Computed values

FeNiB₂ (Imma, no. 74)
functional: DFT (PBE)
remark: another spin order may be lower
total spin moment per formula unit: 0.76 μB

BaNiZnF6 (P312)
functional: DFT-LDA
remark: another spin order may be lower
net magnetic moment: 2.00 μB/formula unit

PrMg (Pm-3m, no. 221)
functional: r2SCAN meta-GGA
remark: 4f moments left out
magnetic moment: 0.00 μB per formula unit

Lu₂W₃O₁₂ (R-3c, no. 167)
functional: r2SCAN meta-GGA
total spin moment per formula unit: 0.00 μB

Ba₂InF₈ (C2/m, no. 12)
functional: r2SCAN meta-GGA
net moment: 1.00 μB/formula unit

RbZnCoF₆ (Imma, no. 74)
functional: PBE+U
total spin moment per formula unit: 0.00 μB

CsPt2Ga (R-3m)
functional: DFT (PBE)
total magnetic moment: 0.00 μB/formula unit

NiPdZn₂ (Pmmm, no. 47)
functional: r2SCAN meta-GGA
magnetic moment per formula unit: 0.00 μB

Nd₂YSbO₇ (C222₁, no. 20)
functional: DFT (PBEsol)
remark: 4f moments left out
total magnetic moment: 0.00 μB/formula unit

Li2Co5O10 (C2/m)
functional: r2SCAN meta-GGA
total spin moment per formula unit: 0.00 μB

LaZrTaO₆ (P312, no. 149)
functional: r²SCAN+rVV10
magnetic moment: 0.00 μB per formula unit

YbFe₂O₄ (R-3m, no. 166)
functional: r2SCAN meta-GGA
total magnetic moment: 0.85 μB per formula unit

KCu₄S₃ (P4/mmm, no. 123)
functional: DFT (PBE)
magnetic moment: 0.00 μB per formula unit

GdSnO (C2/m, no. 12)
functional: HSE06 hybrid DFT
magnetic moment: 0.00 μB per formula unit

URh₂Ge₂ (P4/nmm, no. 129)
functional: HSE06 hybrid DFT
remark: not the ground state
magnetic moment: 2.46 μB per formula unit

NbFeSi (Pnma)
functional: DFT (PBEsol)
net magnetic moment: 0.00 μB/formula unit

Mg₂Sc₃MnS₈ (R-3m, no. 166)
functional: rMS-RPBEl
remark: another spin order may be lower
magnetic moment: 4.00 μB per formula unit

Ca4LaTe5 (I4/m)
functional: r²SCAN+rVV10
magnetic moment: 0.00 μB per formula unit

TaMnNi₆ (P4/mmm, no. 123)
functional: TM
net moment: 4.42 μB per formula unit

BiGeTaO₆ (P312, no. 149)
functional: r²SCAN+rVV10
total magnetic moment: 0.00 μB per formula unit

NaLi₂BN₂ (I4/mmm, no. 139)
functional: DFT (PBEsol)
net magnetic moment per formula unit: 0.00 μB

Gd₂IrO₅ (P4/ncc, no. 130)
functional: r²SCAN+rVV10
remark: the magnetic order is undecided
net moment: 11.50 μB per formula unit

CaGdPd4In2 (P-6m2)
functional: r2SCAN meta-GGA
net magnetic moment: 0.00 μB/formula unit

CoPdAgIn (Pmmm, no. 47)
functional: r²SCAN+SOC
remark: another spin order may be lower
total magnetic moment per formula unit: 1.75 μB

Ag₂Te₄O₁₁ (P-1, no. 2)
functional: HSE06 hybrid DFT
magnetic moment: 0.00 μB per formula unit

Cr₂PCl (P-4m2, no. 115)
functional: r2SCAN meta-GGA
remark: another spin order may be lower
magnetic moment: 8.0 μB per formula unit

MoVPt₂Te₈ (P2, no. 3)
functional: HSE06 hybrid DFT
remark: doubtful
magnetic moment: 0.23 μB per formula unit

Ca2MnMoO6 (P21/c)
functional: r²SCAN+U
total spin moment: 0.00 μB/formula unit

Hg2SiTe4 (I-4)
functional: r2SCAN meta-GGA
magnetic moment: 0.00 μB/formula unit

RbCrF4 (P4/mbm)
functional: r2SCAN meta-GGA
total spin moment per formula unit: 0.00 μB

Li₂BaSnS₄ (I-42m, no. 121)
functional: vdW-DF-cx
net moment: 0.00 μB/formula unit

NaV₂O₄ (C2/c, no. 15)
functional: revPBE
total magnetic moment: 3.00 μB per formula unit